crystal & space group & theory & remark & result \\
\hline
BaCaCdAs₂ & Cmc2₁, orthorhombic & r2SCAN+rVV10 & - & volume of the unit cell 560.0 Å³; number of formula units Z 4 \\
Ge₂SnN₄ & R3m, rhombohedral & PBEsol & - & volume of the unit cell (hexagonal axes) 465.0 Å³; number of atoms in the cell 42; volume per atom 11.07 Å³ \\
rock-salt YN & - & LDA & - & volume of the unit cell (8 atoms) 112.4 Å³ \\
Sr₂FeTaO₆ & Fm3̄m, cubic & SCAN & not the ground state & volume of the unit cell (40 atoms) 500.7 Å³; volume per atom 12.52 Å³ \\
B₄N₂PAs & P3m1, trigonal & HISS & - & volume of the unit cell 72.25 Å³; number of atoms in the cell 8; volume per atom 9.031 Å³ \\
Al₂AsP & P3m1, trigonal & PET-OMat-S (machine-learned potential) & - & volume of the unit cell 88.64 Å³; number of formula units Z 1 \\
bcc Nb & - & PBE0 & - & volume of the unit cell (2 atoms) 35.96 Å³; volume per atom 17.98 Å³ \\
BN & P6̄m2, hexagonal & rev-vdW-DF2 & - & volume of the unit cell (Z = 2) 35.51 Å³ \\
Co4Ir3 & P-1 & r2SCAN & - & volume of the unit cell 177.8 Å³; number of atoms in the cell 14; volume per atom 12.70 Å³ \\
Hf₂TiNiIr₂Al₃ & Amm2, orthorhombic & r2SCAN & - & volume of the unit cell 285.7 Å³; number of atoms in the cell 18 \\
V₅HfCN₅ & P3m1, trigonal & GFN1-xTB (tight binding) & - & volume of the unit cell (12 atoms) 105.2 Å³ \\
Sr2AlSi3 & Imm2 & r2SCAN & - & volume of the unit cell (Z = 2) 281.4 Å³ \\
K₃RbCu₂Sb₂ & Pm, monoclinic & PBEsol & - & volume of the unit cell 258.1 Å³; number of atoms in the cell 8 \\
GaAl₃As₂Sb₂ & P3m1, trigonal & PBEsol & - & volume of the unit cell (8 atoms) 207.2 Å³ \\
Be₂Ga₂O₅ & Ima2, orthorhombic & r2SCAN & - & volume of the unit cell 311.8 Å³; number of formula units Z 4 \\
CdSnAs₂ & P4̄m2, tetragonal & LDA & - & volume of the unit cell (4 atoms) 107.9 Å³ \\
InGa4As5 & I-4m2 & r2SCAN & - & volume of the unit cell 477.3 Å³; number of atoms in the cell 20 \\
K2B4O7 & P-1 & r2SCAN & - & volume of the unit cell 620.9 Å³; number of formula units Z 4; volume per atom 11.94 Å³ \\
Mo₂Ge & P3̄1m, trigonal & PET-OMAD-S (machine-learned potential) & - & volume of the unit cell (9 atoms) 164.1 Å³; volume per atom 18.24 Å³ \\
Ba₂ZnO₃ & C2/c, monoclinic & MACE-MPA-0 (machine-learned potential) & - & volume of the unit cell 879.8 Å³; number of formula units Z 8; volume per atom 18.33 Å³ \\
LiScBi & P4/nmm, tetragonal & r2SCAN+rVV10 & - & volume of the unit cell 154.6 Å³; number of atoms in the cell 6 \\
Si₃C₂Ge & P3m1, trigonal & r2SCAN & - & volume of the unit cell 157.4 Å³; number of atoms in the cell 12; volume per atom 13.12 Å³ \\
Cs2MgMnF6 & P-6m2 & r2SCAN+U & - & volume of the unit cell 330.6 Å³; number of atoms in the cell 20 \\
K₄PbO₃ & P2₁, monoclinic & r2SCAN & - & volume of the unit cell (16 atoms) 343.4 Å³ \\
YMg₂Pt₂ & Cmc2₁, orthorhombic & r2SCAN & - & volume of the unit cell (Z = 4) 403.4 Å³ \\
ZrMoCN & P31m, trigonal & r2SCAN & - & volume of the unit cell (Z = 3) 145.8 Å³ \\
Cu₈Bi & P3̄, trigonal & r2SCAN & - & volume of the unit cell (Z = 8) 1027 Å³ \\
Ge₄Te₃Se & Pm3̄m, cubic & r2SCAN+rVV10 & - & volume of the unit cell 201.6 Å³; number of formula units Z 1; volume per atom 25.19 Å³ \\
CeCu₂Al₃ & P6/mmm, hexagonal & PBEsol & - & volume of the unit cell (6 atoms) 100.0 Å³ \\
Mg₅Pd & P4/mmm, tetragonal & PBEsol & - & volume of the unit cell (Z = 1) 120.4 Å³ \\
Fe₉Si₃O₁₆ & R3m, rhombohedral & r2SCAN & - & volume of the unit cell (hexagonal axes) 835.0 Å³; number of formula units Z 3; volume per atom 9.940 Å³ \\
DyScGa6 & Fm-3m & BEEF-vdW & - & volume of the unit cell 602.2 Å³; number of formula units Z 4; volume per atom 18.82 Å³ \\